Computed values

| Formula | Space group | Theory | Result |
|---|---|---|---|
| BeCdSnPbP4 | I-4 | MACE-MPA-0 (machine-learned potential) | cell volume (16 atoms) 376.7 Å³ |
| NbFe4Co | F-43m | PET-OMat-S (machine-learned potential) | cell volume 294.8 Å³; number of formula units Z 4 |
| ZnTe | - | DFT (r2SCAN) | cell volume 228.7 Å³; number of atoms in the cell 8 |
| WC | P63/mmc | revPBE | cell volume (4 atoms) 42.69 Å³; volume per atom 10.67 Å³ |
| tetragonal TlSe | - | DFT (LDA) | cell volume 417.4 Å³; number of atoms in the cell 16; volume per atom 26.09 Å³ |
| Mg2PdGa3 | Pmm2 | PET-OMat-S (machine-learned potential) | cell volume 107.8 Å³; number of formula units Z 1 |
| ordered Sn0.5Si0.25Ge0.25O2 | I-4m2 | HISS | cell volume 257.1 Å³; number of atoms in the cell 24 |
| Pb2ZrSnO6 | P4mm | rSCAN | cell volume (10 atoms) 140.4 Å³ |
| CaMg2Hg6 | P-3m1 | DFT (PBEsol) | cell volume (Z = 1) 203.0 Å³ |
| Sr2CrWO6 | I4/mmm | r2SCAN+U | cell volume 243.2 Å³; number of atoms in the cell 20 |
| Pt2BiN3 | P21 | DFT (PBEsol) | cell volume 181.2 Å³; number of formula units Z 2 |
| BiSb7(PO4)8 | Cm | rev-vdW-DF2 | cell volume (96 atoms) 1311 Å³; volume per atom 13.66 Å³ |